Calculated properties

Within r²SCAN, Sr₂Cu₆P₃ [#189] is found to have a unit cell volume (11 atoms) of 194.4 Å³ and a volume per atom of 17.67 Å³.
Within r²SCAN, Ta₂MoCr [#225] is found to have a volume of the unit cell of 251.6 Å³ and a number of atoms in the cell of 16.
NaSbTe₂ [#166] was studied in PET-OMAD-S+D3(BJ) (machine-learned potential), where its cell volume V (hexagonal axes) equals 347.7 Å³, its number of formula units Z equals 3 and its volume per atom equals 28.98 Å³.
Within DFT-LDA, CdCl2-type cadmium bromide [#166] is found to have a conventional cell volume (hexagonal axes, 9 atoms) of 234.4 Å³ and a volume per atom of 26.04 Å³.
ordered LaW₂PbSi₀.₅Ge₀.₅C [#107] was studied in MACE-MPA-0 (machine-learned potential), where its unit cell volume (24 atoms) equals 450.0 Å³ and its volume per atom equals 18.75 Å³.
Within r²SCAN, WC-type ZrSe [#187] is found to have a volume of the unit cell (2 atoms) of 40.24 Å³.
Within r²SCAN, ordered PbHf₀.₅Zr₀.₅O₃ [#44] is found to have a conventional cell volume (20 atoms) of 306.2 Å³.
Within r2SCAN+rVV10, MoNi3 [P63/mmc] is found to have a volume of the conventional unit cell of 91.83 Å³, a number of formula units Z of 2 and a volume per atom of 11.48 Å³.
B2H5Cl [P21/m] was studied in r2SCAN+D4, where its unit cell volume equals 185.4 Å³ and its number of formula units Z equals 2.
Within r²SCAN, Fe4Pd [I4/mmm] is found to have a unit cell volume of 126.2 Å³, a number of atoms in the cell of 10 and a volume per atom of 12.62 Å³.
Within HSE, ZrSi₂ (zirconium disilicide) [#11] is found to have a volume of the conventional unit cell of 99.23 Å³, a number of atoms in the cell of 6 and a volume per atom of 16.54 Å³.
Li₃LaPAs [#156] was studied in r²SCAN, where its unit cell volume equals 111.5 Å³, its number of atoms in the cell equals 6 and its volume per atom equals 18.59 Å³.
ordered Hf₀.₅Ti₁.₅N [#38] was studied in r2SCAN+rVV10, where its volume of the unit cell equals 155.7 Å³, its number of atoms in the cell equals 12 and its volume per atom equals 12.97 Å³.
Within GGA-PBEsol, GaAl₂N₃ [#164] is found to have a unit cell volume of 51.95 Å³, a number of formula units Z of 1 and a volume per atom of 8.659 Å³.
V₂TaMoC₄ [#12] was studied in PET-OMat-S (machine-learned potential), where its cell volume (Z = 2) equals 159.7 Å³.
Within GGA-PBEsol, TaWCN [#25] is found to have a unit-cell volume of 41.88 Å³, a number of atoms in the cell of 4 and a volume per atom of 10.47 Å³.
BaCuGe [C2/m] was studied in r²SCAN, where its volume of the conventional unit cell equals 318.5 Å³, its number of formula units Z equals 4 and its volume per atom equals 26.54 Å³.
Pd₅AuGe [#123] was studied in r²SCAN, where its volume of the unit cell (7 atoms) equals 111.2 Å³.
Within GGA-PBEsol, SrMg₄Si₃ [#123] is found to have a unit cell volume of 173.5 Å³, a number of formula units Z of 1 and a volume per atom of 21.69 Å³.
ordered In₀.₂₅Al₀.₇₅S [#186] was studied in rVV10, where its unit cell volume equals 374.2 Å³ and its number of atoms in the cell equals 16.
ordered Hf₁.₂₅Zr₀.₇₅S [#8] was studied in GGA-PBEsol, where its unit cell volume equals 459.5 Å³ and its number of atoms in the cell equals 24.
LiAuBr₂ [#166] was studied in HSE, where its unit-cell volume (hexagonal axes) equals 329.9 Å³ and its number of formula units Z equals 3.
Sc₂IrNi [#65] was studied in r²SCAN, where its conventional cell volume equals 128.9 Å³ and its number of formula units Z equals 2.
Y₂NbPd₉ [#123] was studied in r²SCAN, where its volume of the unit cell (12 atoms) equals 197.8 Å³.